First-principles data

formula, symmetry, case, theory, remark, result
CsRbPdBr4, Pmmm, -, HSE06, -, calculated direct band gap 2.72 eV; calculated E_g (with SOC) 2.62 eV; calculated direct band gap with SOC 2.62 eV
MgPd3Al2, P4/mmm, "(100) surface, ending in half a plane of MgAl2 over 3 Pd", r2SCAN, -, Δz of surface Mg (positive away from the slab center) -0.17 Å; Δz of surface Al (positive away from the slab center) -0.32 Å
InCd2CuS4, "I-42m, #121", -, HSE06 + SOC, -, Seebeck coefficient α at 900 K without doping -570 uV/K
CaSiTeO6, "P312, #149", holes, HSE06 + SOC, "The holes are so heavy that they may hop rather than move in bands, which the calculation assumes", Seebeck coefficient α for a doping density of 1e+18/cm³ at 600 K 886 uV/K; Seebeck coefficient α for a doping density of 1e+19/cm³ at 600 K 688 uV/K; Seebeck coefficient α for a doping density of 1e+20/cm³ at 600 K 489 uV/K; Seebeck coefficient α for a doping density of 1e+21/cm³ at 600 K 291 uV/K
spinel CdLu2Se4, -, -, r²SCAN+rVV10, -, V/N 27.1 Å³/atom
Rh2Ni2AsP, "P4mm, #99", -, r2SCAN, -, stiffness matrix element C11 289 GPa; stiffness matrix element C12 169 GPa; stiffness matrix element C13 171 GPa; stiffness matrix element C33 400 GPa; stiffness matrix element C44 78.9 GPa; stiffness matrix element C66 94.1 GPa
V2O3F, "Amm2, #38", -, r²SCAN+U, -, V/N 10.5 Å³/atom
TaPbSe2, "P-6m2, #187", -, r2SCAN, -, DOS(E_F) 0.44 per eV per atom
Fr2Li2CoO4, P-1, -, r²SCAN+U, -, hole effective mass m_h* at 8° from [010] 5.0 m_e; m_h* (19° from a) 37 m_e
Pb2STe, "P1, #1", -, N12-SX, -, calculated largest energy gap near the Fermi level 1.020 eV; calculated ε(lowest unoccupied) − ε(highest occupied) 1.020 eV
GaHfIr2, "P4/mmm, #123", -, r2SCAN, -, formation energy -0.82 eV atom⁻¹
Pt6Co5W, "Cmmm, #65", -, r2SCAN, -, total spin moment (SOC included) 3.03 μB per formula unit
Fe2Sb2O7, C2/m, -, r2SCAN, not the ground state, "speed of sound (longitudinal, polycrystalline) 4.829 km/s; polycrystalline shear wave velocity 2.263 km/s; Θ_D (elastic) 314.7 K"
MnRb2Cl4, "I4/mmm, #139", -, r²SCAN+U+rVV10, -, Rb RMS displacement per axis at 298 K 0.163 Å; Mn RMS displacement per axis at 298 K 0.116 Å; Cl RMS displacement per axis at 298 K 0.156 Å
AlAsO4, C2221, -3% biaxial strain in the (001) plane, GLLB-SC, -, CBM effective mass 0.63 m_e
Y2Co(SO4)2(TeO3)2, P-1, "neutral Y vacancy, Y-rich", r²SCAN+U, -, formation energy 13.47 eV